PdAl2 (Fm-3m)
functional: DFT-r2SCAN
London penetration depth without defects in r2SCAN, with any correction for spin-orbit coupling: 28 nm
coherence length without defects in r2SCAN, with any correction for spin-orbit coupling: 2783 nm
product of λ and the phonons' mean square energy in r2SCAN, with any correction for spin-orbit coupling: 239 meV²
logarithmic mean energy of the phonons that couple in r2SCAN, with any correction for spin-orbit coupling: 17.8 meV
depairing current density without defects: 4.8 MA/cm²